Computed values

According to r2SCAN+U+rVV10, trigonal ZrVCl6 [P-31c] has a volume of the conventional unit cell of 394.1 Å³ and a number of atoms in the cell of 16. According to HSE06+D3, rock-salt AgBr [Fm-3m] has a volume of the conventional unit cell of 185.7 Å³ and a number of formula units Z of 4. At the HSE06 level, CaC2-III shows a volume of the conventional unit cell of 194.8 Å³, a number of atoms in the cell of 12 and a volume per atom of 16.23 Å³. According to PBEsol, rhombohedral Ga7P3N3Sb [R3m] has a volume of the conventional unit cell (hexagonal axes, 42 atoms) of 719.5 Å³. At the r2SCAN level, monoclinic Cs2KInI4 [P2/m] shows a volume of the conventional unit cell (8 atoms) of 407.0 Å³. According to SevenNet-l3i5 (machine-learned potential), trigonal LaScO3 [P3m1] has a volume of the conventional unit cell of 71.22 Å³ and a number of atoms in the cell of 5. At the r2SCAN+rVV10 level, Cs3BiSe3 [P213] shows a volume of the conventional unit cell of 1170 Å³ and a number of formula units Z of 4. At the WC level, K2TaNbO6 [P4/mmm] shows a volume of the conventional unit cell (10 atoms) of 126.6 Å³.